DFT results

formula	symmetry	method	density of states at the Fermi energy [per eV per atom]
ZrTaAs	Pnma	r²SCAN	0.45